{"formula": "LaLuO3", "sg": "R-3c", "xc": "r2SCAN shifted to the HSE06 gap", "RI (long-wavelength limit)": 2.01, "electronic contribution to the dielectric constant": 4.05, "589 nm refractive index": 2.05, "long-wavelength refractive-index anisotropy": 0.100, "optical birefringence at 589 nm": 0.106, "Abbe number V_d": 42}
{"formula": "RbOsF6", "sg": "R-3m", "xc": "r2SCAN shifted to the HSE06 gap", "RI (long-wavelength limit)": 1.57, "electronic contribution to the dielectric constant": 2.45, "589 nm refractive index": 1.58, "long-wavelength refractive-index anisotropy": 0.016, "optical birefringence at 589 nm": 0.017, "Abbe number V_d": 41}